{"formula": "AgZnGaTe3", "sg": "Cm", "xc": "r2SCAN+rVV10", "C44 [GPa]": 23.7, "C55 [GPa]": 20.8, "C66 [GPa]": 13.8, "C15 [GPa]": -0.9, "C25 [GPa]": -5.4, "C35 [GPa]": 8.3}
{"formula": "bismuth nickel manganese oxide", "sg": "C2/c, No. 15", "xc": "r2SCAN+U", "C11 [GPa]": 221, "C12 [GPa]": 72.4, "C13 [GPa]": 113, "C22 [GPa]": 214, "C23 [GPa]": 88.5, "C33 [GPa]": 259}
{"formula": "Ti4V3Cr5", "sg": "Amm2, No. 38", "xc": "DFT (r2SCAN)", "C11 [GPa]": 210, "C12 [GPa]": 106, "C13 [GPa]": 105, "C22 [GPa]": 175, "C23 [GPa]": 87.5, "C33 [GPa]": 202}
{"formula": "La3InS6", "sg": "Cmc21", "xc": "r2SCAN+rVV10", "C11 [GPa]": 107, "C12 [GPa]": 38.6, "C13 [GPa]": 43.5, "C22 [GPa]": 93.2, "C23 [GPa]": 38.9, "C33 [GPa]": 116}
{"formula": "SrNiC2", "sg": "Amm2", "xc": "DFT (r2SCAN)", "C11 [GPa]": 152, "C12 [GPa]": 45.9, "C13 [GPa]": 52.7, "C22 [GPa]": 272, "C23 [GPa]": 78.4, "C33 [GPa]": 229}
{"formula": "La4Pd3Pt", "sg": "Pmm2, No. 25", "xc": "DFT (r2SCAN)", "C44 [GPa]": 29.7, "C55 [GPa]": 15.7, "C66 [GPa]": 23.2}
{"formula": "Cu3Ti(PO4)4", "sg": "Pm", "xc": "DFT (r2SCAN)", "C11 [GPa]": 56.5, "C12 [GPa]": -6.4, "C13 [GPa]": 24.7, "C22 [GPa]": 272, "C23 [GPa]": 1.6, "C33 [GPa]": 105}
{"formula": "Ca2PtRhO6", "sg": "C2/m", "xc": "DFT (r2SCAN)", "C11 [GPa]": 234, "C12 [GPa]": 106, "C13 [GPa]": 128, "C22 [GPa]": 371, "C23 [GPa]": 72.9, "C33 [GPa]": 356}
{"formula": "Ca2CoRhO6", "sg": "P-1, No. 2", "xc": "r2SCAN+U", "C24 [GPa]": 20.7, "C25 [GPa]": 3.0, "C26 [GPa]": 17.7, "C34 [GPa]": 4.1, "C35 [GPa]": 13.7, "C36 [GPa]": 21.4}
{"formula": "α-copper(II) pyrophosphate", "xc": "DFT (r2SCAN)", "C44 [GPa]": 82.9, "C55 [GPa]": 68.9, "C66 [GPa]": 28.8, "C15 [GPa]": 20.8, "C25 [GPa]": 36.8, "C35 [GPa]": 72.7}
{"formula": "BaCuZn2", "sg": "Cmcm, No. 63", "xc": "DFT (r2SCAN)", "C11 [GPa]": 80.2, "C12 [GPa]": 29.7, "C13 [GPa]": 43.7, "C22 [GPa]": 72.0, "C23 [GPa]": 20.6, "C33 [GPa]": 80.1}
{"formula": "AgTi2Se4", "sg": "P2/m, No. 10", "xc": "DFT (r2SCAN)", "C44 [GPa]": 13.4, "C55 [GPa]": 17.0, "C66 [GPa]": 39.1, "C15 [GPa]": 1.2, "C25 [GPa]": 0.3, "C35 [GPa]": 4.3}
{"formula": "magnesium molybdate", "sg": "Cmcm, No. 63", "xc": "DFT (r2SCAN)", "C11 [GPa]": 195, "C12 [GPa]": 51.8, "C13 [GPa]": 36.3, "C22 [GPa]": 106, "C23 [GPa]": 28.7, "C33 [GPa]": 90.6}
{"formula": "zinc azide", "sg": "C2, No. 5", "xc": "DFT (r2SCAN)", "C11 [GPa]": 38.5, "C12 [GPa]": 18.4, "C13 [GPa]": 5.7, "C22 [GPa]": 32.8, "C23 [GPa]": 11.8, "C33 [GPa]": 41.3}
{"formula": "Sc2Fe2C3", "sg": "C2/m", "xc": "DFT (r2SCAN)", "C46 [GPa]": -13.2}
{"formula": "Ba2Ag2SeSF2", "sg": "P4mm, No. 99", "xc": "DFT (r2SCAN)", "C11 [GPa]": 101, "C12 [GPa]": 30.2, "C13 [GPa]": 43.2, "C33 [GPa]": 67.6, "C44 [GPa]": 31.1, "C66 [GPa]": 20.4}
{"formula": "Ag2Hg2Te3O12", "sg": "P21/c", "xc": "DFT (r2SCAN)", "C11 [GPa]": 234, "C12 [GPa]": 56.3, "C13 [GPa]": 50.8, "C22 [GPa]": 98.2, "C23 [GPa]": 51.6, "C33 [GPa]": 88.7}
{"formula": "ZrBi", "sg": "Cmcm, No. 63", "xc": "DFT (r2SCAN)", "C11 [GPa]": 121, "C12 [GPa]": 53.0, "C13 [GPa]": 72.8, "C22 [GPa]": 171, "C23 [GPa]": 40.8, "C33 [GPa]": 182}
{"formula": "Ca3IrO6", "sg": "P21/c, No. 14", "xc": "DFT (r2SCAN)", "C44 [GPa]": 65.1, "C55 [GPa]": 48.9, "C66 [GPa]": 74.5, "C15 [GPa]": -1.7, "C25 [GPa]": 15.1, "C35 [GPa]": -15.1}
{"formula": "Zn2Al2S5", "sg": "P21, No. 4", "xc": "DFT (r2SCAN)", "C44 [GPa]": 25.1, "C55 [GPa]": 27.6, "C66 [GPa]": 24.8, "C15 [GPa]": 0.1, "C25 [GPa]": 0.1, "C35 [GPa]": 0.0}
{"formula": "MgIn2GeO6", "sg": "R3, No. 146", "xc": "DFT (r2SCAN)", "C15 [GPa]": 5.7}
{"formula": "Mn2Pd3Cu2", "sg": "C2/m, No. 12", "xc": "DFT (r2SCAN)", "C11 [GPa]": 236, "C12 [GPa]": 124, "C13 [GPa]": 97.5, "C22 [GPa]": 194, "C23 [GPa]": 121, "C33 [GPa]": 225}
{"formula": "Dy5Mo2O12", "sg": "C2, No. 5", "xc": "r2SCAN+U", "C46 [GPa]": 15.8}
{"formula": "LaNiSb", "sg": "P63/mmc, No. 194", "xc": "DFT (r2SCAN)", "C11 [GPa]": 144, "C12 [GPa]": 91.9, "C13 [GPa]": 57.4, "C33 [GPa]": 108, "C44 [GPa]": 44.0}
{"formula": "LaNiIrGe2", "sg": "P4/nmm, No. 129", "xc": "DFT (r2SCAN)", "C11 [GPa]": 248, "C12 [GPa]": 83.6, "C13 [GPa]": 98.1, "C33 [GPa]": 211, "C44 [GPa]": 88.7, "C66 [GPa]": 73.4}
{"formula": "BiScCr2O6", "sg": "R3, No. 146", "xc": "r2SCAN+U", "C15 [GPa]": 1.7}
{"formula": "Co2Pt9Zn", "sg": "P4/mmm, No. 123", "xc": "DFT (r2SCAN)", "C11 [GPa]": 329, "C12 [GPa]": 196, "C13 [GPa]": 198, "C33 [GPa]": 329, "C44 [GPa]": 108, "C66 [GPa]": 112}
{"formula": "CH3KO4S", "sg": "P21/c, No. 14", "xc": "r2SCAN+rVV10", "C44 [GPa]": 12.5, "C55 [GPa]": 10.4, "C66 [GPa]": 9.6, "C15 [GPa]": -2.1, "C25 [GPa]": 1.5, "C35 [GPa]": 2.9}
{"formula": "beta-TeO2", "sg": "Pbca", "xc": "r2SCAN+rVV10", "C44 [GPa]": 28.3, "C55 [GPa]": 12.0, "C66 [GPa]": 44.4}
{"formula": "La12ScAl3", "sg": "P4/mmm", "xc": "DFT (r2SCAN)", "C11 [GPa]": 58.0, "C12 [GPa]": 27.5, "C13 [GPa]": 25.0, "C33 [GPa]": 59.1, "C44 [GPa]": 24.1, "C66 [GPa]": 26.8}
{"formula": "BaAgPdF6", "sg": "P1, No. 1", "xc": "DFT (r2SCAN)", "C24 [GPa]": 5.4, "C25 [GPa]": 5.0, "C26 [GPa]": -1.1, "C34 [GPa]": 3.5, "C35 [GPa]": 1.2, "C36 [GPa]": 0.7}
{"formula": "La6TeO12", "sg": "R-3, No. 148", "xc": "DFT (r2SCAN)", "C15 [GPa]": -3.7}